Calculated properties

1. trigonal Sc$_{2}$MgRh$_{3}$ in P$\bar{3}$m1, no. 164: r²SCAN interband imaginary permittivity ε″ at 0.5 eV 54, interband imaginary permittivity ε″ at 0.75 eV 45, interband imaginary permittivity ε″ at 1 eV 50, interband imaginary permittivity ε″ at 1.25 eV 34, interband imaginary permittivity ε″ at 1.5 eV 22, interband imaginary permittivity ε″ at 2 eV 13
2. rhombohedral Mg$_{3}$Ga$_{2}$Se$_{6}$ in R3, no. 146: r²SCAN and r²SCAN+rVV10 refractive index n$_{⊥}$ for polarisation normal to c 2.293, index of refraction for c-polarized light 2.277
3. monoclinic Cs$_{6}$AuH$_{2}$Br$_{3}$ in C2/m, no. 12: r²SCAN+rVV10 m$_{e}$* (2° from [001]) 0.45 m_0, m$_{e}$* along b 0.51 m_0, m$_{e}$* (2° from a*) 1.1 m_0
4. tetragonal MgNbMoO$_{6}$ in P4$_{2}$nm, no. 102: r²SCAN+U Curie transition temperature 6.0 K, molecular-field ordering temperature 8.7 K, Curie-Weiss temperature θ$_{CW}$ 8.7 K, magnon band width 8.4 meV, magnon stiffness constant D 19 meV Å², exchange stiffness coefficient 0.08 pJ/m
5. Gd4PdCd in F-43m: r²SCAN mean atoms-in-molecules (AIM) basin volume for Gd 25.2 Å³, mean atoms-in-molecules (AIM) basin volume for Pd 32.0 Å³, mean atoms-in-molecules (AIM) basin volume for Cd 32.8 Å³
6. tetragonal ordered CuIn$_{0.5}$Al$_{0.5}$S$_{2}$ in I$\bar{4}$, no. 82, F$_\text{S}$ center, under the most favorable growth conditions for the defect: r²SCAN with HSE06 band edges charge-state +1 formation energy (E$_{F}$ at the VB maximum) 0.65 eV, charge-state -1 formation energy (E$_{F}$ at the VB maximum) 3.33 eV
7. KPuO2(CO3) in P63/mmc: r²SCAN shifted to the HSE06 gap refractive index in the long-wavelength limit 1.71, high-frequency dielectric constant 2.93, n(589 nm) 1.73, long-wavelength birefringence 0.178, birefringence at 589 nm 0.185, Abbe coefficient 65
8. SrPdSb in P-6m2, +3% uniaxial strain along [1-100], other dimensions held: r²SCAN-L (remark: doubtful) strain energy 8.793 meV per atom
9. hexagonal BaAgSb in P$\bar{6}$m2, no. 187: r²SCAN+rVV10 mass density 6.46 g/cm3, energy relative to competing phases 33 meV per atom, energy of cohesion 3.62 eV atom⁻¹
10. tetragonal ZrTaGa in P4/nmm, no. 129: r²SCAN ρλ product along [001] 20.84 10⁻¹⁶ Ω m²
11. orthorhombic BaSeO$_{3}$ in Pnma, no. 62: r²SCAN dimensionless Fröhlich coupling strength for electrons 7.66, Fröhlich α (holes) 6.80, effective longitudinal optical phonon frequency 37 meV
12. orthorhombic Y$_{2}$ScAl in Imm2, no. 44: r²SCAN E$_{form}$ -0.2 eV atom⁻¹
13. monoclinic Pb$_{2}$ZnSn$_{3}$S$_{6}$ in C2/m, no. 12: r²SCAN CBM effective mass 0.17 m_0
14. orthorhombic Bi$_{2}$O$_{2}$(TeO$_{3}$) in Aem2, no. 39, Te$_\text{i}$ center, under the most favorable growth conditions for the defect: r²SCAN+rVV10 with HSE06 band edges charge-state +4 formation energy (E$_{F}$ at the VB maximum) -4.20 eV, charge-state +2 formation energy (E$_{F}$ at the VB maximum) -0.38 eV, charge-state +1 formation energy (E$_{F}$ at the VB maximum) 2.09 eV, charge-state 0 formation energy (E$_{F}$ at the VB maximum) 3.44 eV
15. monoclinic Ca$_{2}$Ti$_{3}$O$_{8}$ in C2/m, no. 12, Ti$_\text{Ca}$ center: r²SCAN with HSE06 band edges (remark: further charges may be stable) E$_{ZPL}$ (electron capture, initial charge +3) 3.59 eV, lattice reorganization energy λ (e⁻ capture, initial q = +3) 1.54 eV, mean phonon energy ħω for electron capture at q = +3 68 meV, S (Huang–Rhys, lower bound) for e⁻ capture at q = +3 22.6, classical electron capture barrier for charge state +3 0.69 eV, peak photon energy emitted if electron capture by the +3 charge state is radiative 2.06 eV
16. tetragonal CaLaMg in P4/nmm, no. 129, (001) slab, Ca-terminated, with Mg beneath: r²SCAN surface energy 0.5 J m⁻²